Computed values

1. ordered Cs<sub>0.5</sub>Li<sub>0.5</sub>F (C2/c): r²SCAN Cs phonon band center 66 1/cm, Li phonon band center 461 1/cm, F phonon band center 210 1/cm
2. CoErC<sub>2</sub> (Amm2): r²SCAN Er phonon band center 117 1/cm, Co phonon band center 245 1/cm, C phonon band center 630 1/cm